* InN2Pa (R3m): r2SCAN unit cell volume (hexagonal axes, 12 atoms) 235.1 Å³
* V2O5 (I4/m): r2SCAN+D4 unit-cell volume (112 atoms) 1704 Å³
* Au2Nb (P6/mmm): OFR2 unit-cell volume (Z = 1) 50.74 Å³, volume per atom 16.91 Å³
* ClI3Na4 (Pm-3m): PBE volume of the conventional unit cell 257.0 Å³, number of formula units Z 1